Calculated properties

W₂IrCo in P4/mmm by DFT-HSE06 -> unit cell volume 55.04 Å³, number of formula units Z 1
MgV2Te4 in C2/m by DFT-r2SCAN -> cell volume V 362.9 Å³, number of formula units Z 2
Co₃Rh₅ in Amm2 by DFT-r2SCAN -> unit cell volume (Z = 2) 206.4 Å³
LiEu2MgH6 in P4/mmm by DFT-r2SCAN -> unit cell volume 112.1 Å³, number of formula units Z 1
Cr₃C₂ in Cmcm by DFT-PBEsol -> cell volume 174.1 Å³, number of atoms in the cell 20
nadorite (PbSbO₂Cl) by DFT (LDA) -> unit cell volume 355.8 Å³, number of atoms in the cell 20, volume per atom 17.79 Å³
In₂PSb in P-3m1 by DFT-PBEsol -> volume of the unit cell 285.6 Å³, number of atoms in the cell 12
CaTiGa in P4/nmm by PET-MAD-S 1.6 (machine-learned potential) -> volume of the unit cell 137.8 Å³, number of formula units Z 2, volume per atom 22.97 Å³
C₅H₁₂N₂S in P2₁/c by r²SCAN+D4 -> volume of the conventional unit cell (Z = 4) 710.4 Å³
CaZn₂Al₂ in Fmmm by HSE12 -> volume of the conventional unit cell 389.8 Å³, number of formula units Z 4
Co₃Pd₂ in P4/mmm by MACE-MPA-0 (machine-learned potential) -> unit cell volume 129.4 Å³, number of formula units Z 2
Al₅Ta₂₄Se₄₉ in Cm by r²SCAN+D4 -> unit cell volume (156 atoms) 3362 Å³, volume per atom 21.55 Å³
Ca₂YS₃ in P-3m1 by DFT-PBEsol -> volume of the unit cell (6 atoms) 128.7 Å³
Ge-IV by SevenNet-l3i5 (machine-learned potential) -> volume of the conventional unit cell 352.0 Å³, number of atoms in the cell 16
Sm₂Hf₂O₅S₂ in I4/mmm by DFT-r2SCAN -> unit cell volume 372.2 Å³, number of formula units Z 2
HgMgTe₂ in R3m by DFT-r2SCAN -> cell volume (hexagonal axes) 415.4 Å³, number of formula units Z 3
BaZn₂(PO₄)₂ in P-3 by DFT-r2SCAN -> unit cell volume 197.7 Å³, number of atoms in the cell 13
MoAlB₄ in P6/mmm by OFR2 -> conventional cell volume 51.80 Å³, number of atoms in the cell 6
MgSc in Pm-3m by DFT (LDA) -> unit cell volume 43.21 Å³, number of formula units Z 1
V₁₆Mo₁₆O₈₇Se in R3m by r²SCAN+rVV10 -> volume of the unit cell (hexagonal axes, Z = 3) 5047 Å³, volume per atom 14.02 Å³
Ni3Rh in Pm-3m by DFT-r2SCAN -> unit cell volume (4 atoms) 46.20 Å³
ScNiPH in P3m1 by DFT-r2SCAN -> unit cell volume 45.24 Å³, number of formula units Z 1
Co₃RuB₅ in Cm by DFT-r2SCAN -> conventional cell volume 155.0 Å³, number of formula units Z 2
Y₂B₃C in Imm2 by DFT (LDA) -> unit cell volume 130.0 Å³, number of atoms in the cell 12